Simulation summary

* CsRbNpO4 in I4mm: r2SCAN+U per-atom electron population of the occupied Np(5f) states 3.6, barycentre of the filled part of the Np 5f band referenced to the valence band edge Ev -1.44 eV, per-atom electron population of the occupied O(2p) states 4.7, barycentre of the filled part of the O 2p band referenced to the valence band edge Ev -2.06 eV
* trigonal Mn2Ga2Se5 in P-3m1: r2SCAN+rVV10 Mn RMS displacement per axis at 0 K 0.055 Å, Ga RMS displacement per axis at 0 K 0.045 Å, Se RMS displacement per axis at 0 K 0.045 Å
* rhombohedral Ti2V3Fe in R-3m: PBEsol B0 186 GPa
* triclinic LiSrP3O9 in P-1: r2SCAN C44 24.0 GPa, C55 28.8 GPa, C66 34.7 GPa, C14 5.0 GPa, C15 0.3 GPa, C16 -20.0 GPa
* SrNiBi2 in P4/nmm: r2SCAN+rVV10 electronic density of states N(EF) with SO coupling 0.67 per eV per atom
* tetragonal HfZr2Ru3 in P4/mmm: r2SCAN absorptive part of the interband relative permittivity at 3 eV 18, absorptive part of the interband relative permittivity at 5 eV 15
* Mn7Co in Fm-3m, Ni substituting for Co, 1 in 4: PBEsol a-axis length 6.900 Å, mean dopant-site bond length (CN = 12) 2.453 Å, volumetric strain based on volume per atom 0.106 %
* alpha-MnAs in P6_3/mmc, (10-10) surface: r2SCAN vacuum work function 4.9 eV